Calculated properties

Within r²SCAN+rVV10, orthorhombic CsAgS₄ (P2₁2₁2₁, orthorhombic) is found to have a conventional cell volume (24 atoms) of 646.3 Å³.
Within DFT-PBE, orthorhombic HfTi₃O₈ (Imm2, orthorhombic) is found to have a conventional cell volume of 536.9 Å³ and a number of formula units Z of 4.
orthorhombic V₂CSn (Ama2, orthorhombic) was studied in MACE-MPA-0 (machine-learned potential), where its conventional cell volume (Z = 4) equals 252.5 Å³.
tetragonal SrPd₂Si₂ (P4/nmm, tetragonal) was studied in SCAN+rVV10, where its conventional cell volume equals 180.7 Å³ and its number of formula units Z equals 2.
orthorhombic Zr₄InBi (Cmmm, orthorhombic) was studied in SevenNet-0 (machine-learned potential), where its conventional cell volume (Z = 2) equals 280.1 Å³.
Within DFT (r2SCAN), hexagonal CaTe (calcium telluride) (P6₃/mmc, hexagonal) is found to have a conventional cell volume (Z = 2) of 131.2 Å³.
cubic NiRhAl₂ (Fm3̄m, cubic) was studied in DFT-PBEsol, where its conventional cell volume equals 201.1 Å³ and its number of atoms in the cell equals 16.
Within SG4, hexagonal Ti₂ZnN (P6₃/mmc, hexagonal) is found to have a conventional cell volume (Z = 2) of 102.4 Å³ and a volume per atom of 12.80 Å³.
tetragonal In₂Al₃P₅ (I4̄m2, tetragonal) was studied in DFT-PBEsol, where its conventional cell volume equals 445.5 Å³ and its number of formula units Z equals 2.
Within MS-B86bl, tetragonal Sc₃TiRh₂ (P4mm, tetragonal) is found to have a conventional cell volume of 114.3 Å³, a number of atoms in the cell of 6 and a volume per atom of 19.06 Å³.
Within PET-OMAD-S (machine-learned potential), cubic BiTe (bismuth monotelluride) (Fm3̄m, cubic) is found to have a conventional cell volume of 260.6 Å³ and a number of atoms in the cell of 8.
Within rVV10, BaOBr (C2/m) is found to have a conventional cell volume (12 atoms) of 311.3 Å³ and a volume per atom of 25.94 Å³.
rhombohedral RbInS₂ (R3̄m, rhombohedral) was studied in hybrid DFT (HSE06), where its conventional cell volume (hexagonal axes, Z = 3) equals 303.9 Å³.
Within MACE-MPA-0 (machine-learned potential), monoclinic HfVSi₄C₆ (Cm, monoclinic) is found to have a conventional cell volume (Z = 2) of 277.8 Å³.
α-sodium metaaluminate was studied in PET-MAD-S 1.6 (machine-learned potential), where its conventional cell volume (hexagonal axes, Z = 3) equals 112.1 Å³ and its volume per atom equals 9.341 Å³.
Within DFT (r2SCAN), monoclinic Sr₂Bi₂O₂Te₃ (C2/m, monoclinic) is found to have a conventional cell volume of 516.4 Å³ and a number of atoms in the cell of 18.
Within DFT (r2SCAN), trigonal InGaP₂ (P3m1, trigonal) is found to have a conventional cell volume of 183.8 Å³ and a number of formula units Z of 2.
Ga4AlP4As (Imm2) was studied in PET-OMat-S (machine-learned potential), where its conventional cell volume equals 428.0 Å³, its number of formula units Z equals 2 and its volume per atom equals 21.40 Å³.
cubic Laves phase LaRu₂ was studied in DFT-PBE, where its conventional cell volume equals 458.6 Å³, its number of formula units Z equals 8 and its volume per atom equals 19.11 Å³.
Within DFT-PBE, ZrSiO4 (C2) is found to have a conventional cell volume of 569.3 Å³, a number of atoms in the cell of 24 and a volume per atom of 23.72 Å³.
monoclinic C₁₄H₁₆CdCl₄N₂ (P2₁/c, monoclinic) was studied in r²SCAN+rVV10, where its conventional cell volume (74 atoms) equals 879.1 Å³.
Within DFT (r2SCAN), Heusler UNi₂In is found to have a conventional cell volume (Z = 4) of 264.9 Å³.
Within DFT (r2SCAN), monoclinic Ca₂CmNbO₆ (Pc, monoclinic) is found to have a conventional cell volume of 266.6 Å³ and a number of atoms in the cell of 20.
Within DFT (r2SCAN), tetragonal ZrCuAu (I4mm, tetragonal) is found to have a conventional cell volume (6 atoms) of 102.6 Å³ and a volume per atom of 17.10 Å³.
Within hybrid DFT (HSE06), rhombohedral Ca₂PbSnTe₄ (R3̄m, rhombohedral) is found to have a conventional cell volume (hexagonal axes, Z = 3) of 799.7 Å³ and a volume per atom of 33.32 Å³.
Ir (iridium) was studied in DFT (LDA), where its conventional cell volume (4 atoms) equals 55.08 Å³ and its volume per atom equals 13.77 Å³.
monoclinic Ag₃Cd₂AsO₆ (C2/m, monoclinic) was studied in hybrid DFT (HSE06), where its conventional cell volume (24 atoms) equals 339.3 Å³.
Within TM, tetragonal LaMo₂C₂ (I4/mmm, tetragonal) is found to have a conventional cell volume of 150.0 Å³ and a number of atoms in the cell of 10.
Within r²SCAN+rVV10, Hg2ICl (P-421m) is found to have a conventional cell volume of 260.0 Å³ and a number of formula units Z of 2.
monoclinic Sc₃O₂S₂ (C2/m, monoclinic) was studied in DFT (r2SCAN), where its conventional cell volume (Z = 2) equals 222.3 Å³ and its volume per atom equals 15.88 Å³.
Within DFT-PBE, orthorhombic TiPtSi (Pnma, orthorhombic) is found to have a conventional cell volume (12 atoms) of 179.8 Å³.
Within DFT-PBE, rhombohedral Tm₂Ni₁₅Ga₂ (R3̄m, rhombohedral) is found to have a conventional cell volume (hexagonal axes) of 722.8 Å³ and a number of formula units Z of 3.